compound  space group  case  method  result
orthorhombic Ca$_6$Au$_5$ intermetallic  No. 71  -  r2SCAN  Bader volume averaged over Ca sites 15.1 Å^3; Bader volume averaged over Au sites 38.0 Å^3
SrZn2O3  Pmn21  -  an optimally tuned hybrid with spin-orbit coupling  calculated E$_{gap}$ 4.06 eV
MgO2  Pa-3  B substituting for O, 1 in 32  r2SCAN  energy of substitution 3.60 eV
rhombohedral sodium lithium rhodium chloride (Na$_2$LiRhCl$_6$)  No. 146  uniaxial [0001] strain of +1.6%  r2SCAN  mean transverse strain ε$_{trans}$ -0.214 %
NiAuAg4  P4/mmm  -  PET-OMat-S (machine-learned potential)  lowest ω$_{opt}$(Γ) (< 0 if imaginary) 64.16 cm^-1
hexagonal cerium silicide (Ce$_5$Si$_3$)  No. 193  -  r2SCAN  magnetic moment 0.98 μ_B/atom
monoclinic ordered PbSi$_{1.5}$Ge$_{1.5}$  No. 8  -  PBEsol  volume 25.5 Å³/atom
orthorhombic strontium copper oxide (SrCu$_3$O$_3$)  No. 65  -  r2SCAN  density ρ 5.98 g/cm3; energy relative to competing phases 28 meV per atom; cohesive energy of the solid 4.44 eV atom⁻¹; Fermi-level density of states 0.10 per eV per atom
orthorhombic Sc$_5$Sn intermetallic  No. 65  -  r2SCAN  closest Sc–Sc contact distance 3.17 Å; closest Sc–Sn contact distance 3.17 Å
monoclinic sodium calcium neptunium oxide (Na$_2$Ca$_2$NpO$_6$)  No. 12  -  r2SCAN+U  avg. Bader charge (Na) 0.88 e; avg. Bader charge (Ca) 1.56 e; avg. Bader charge (Np) 2.73 e; avg. Bader charge (O) -1.27 e
orthorhombic francium lanthanum copper sulfide (FrLa$_2$CuS$_4$)  No. 63  -  r2SCAN+rVV10  volume 27.3 Å³/atom
cubic barium bismuth iron oxide (Ba$_2$BiFeO$_6$)  No. 225  at 300 kelvin  r2SCAN+U  ω at 50% κ$_{ph}$ accumulation 76 cm^-1; ω at 90% κ$_{ph}$ accumulation 268 cm^-1
Hf9Mo4P  P63/mmc  -  r2SCAN  g(E$_F$) 0.57 per eV per atom
α-Nb$_2$C  No. 62  point defect Bi$_{Nb}$ (site 2 of 2), site fraction 1/16  HSE06  DOS near E$_F$ (about ±0.4 eV) 0.288 states/eV per atom
tetragonal BaIrAl intermetallic  No. 129  -  r2SCAN  shear modulus of elasticity 21 GPa; modulus of elasticity 50 GPa
Pb2Bi2Se5  P-3m1  -  HSE06  calculated minimum direct band gap 0.92 eV; calculated fundamental gap including spin–orbit effects 0.28 eV
triclinic barium palladium oxide (Ba$_4$Pd$_3$O$_9$)  No. 1  -  HSE06  calculated E$_{gap}$ 3.01 eV
trigonal barium lanthanum bismuth oxide (Ba$_3$LaBi$_2$O$_9$)  No. 164  -  r2SCAN  Drude plasma energy ħΩ_p 1.86 eV; root-mean-square Fermi velocity 4.07 ×10⁵ m/s; ρλ 62.4 ×10⁻¹⁶ Ω m²; minimum plasma energy ħω_p 1.06 eV; highest plasma frequency ω$_p$ in any direction 2.15 eV; product of resistivity and electron mean free path along the most favourable axis 49.4 ×10⁻¹⁶ Ω m²
monoclinic lanthanum titanium oxide (La$_2$Ti$_3$O$_9$)  No. 4  -  r2SCAN  stiffness coefficient c$_{44}$ 16.8 GPa; stiffness coefficient c$_{55}$ 27.7 GPa; stiffness coefficient c$_{66}$ 38.5 GPa; stiffness coefficient c$_{15}$ -1.2 GPa; stiffness coefficient c$_{25}$ -11.6 GPa; stiffness coefficient c$_{35}$ -20.8 GPa
monoclinic rubidium silver gold chloride (Rb$_3$Ag$_2$AuCl$_6$)  No. 12  -  r2SCAN  E$_f$ -1.32 eV atom⁻¹
orthorhombic ordered SnSe$_{0.5}$S$_{0.5}$  No. 31  -  r2SCAN and r2SCAN+rVV10  n$_a$ 3.855; n (E ∥ b) 3.680; refractive index for light polarized along the c axis 3.590
tetragonal magnesium platinum germanide (MgPt$_5$Ge)  No. 123  -  r2SCAN  ρλ figure of merit along the worst transport axis 12.0 ×10⁻¹⁶ Ω m²
monoclinic calcium bismuth sulfide (CaBi$_4$S$_7$)  No. 8  -  r2SCAN+rVV10  electron effective mass m* 0.30 m_0
tetragonal La$_2$Rh$_2$GeSi  No. 99  -  r2SCAN  B$_0$ 59 GPa